DFT results

- SrPd4Zn2Al [R-3m, rhombohedral]: DFT (r2SCAN) ε′(633 nm) -7.4, Im(ε) at 633 nm 11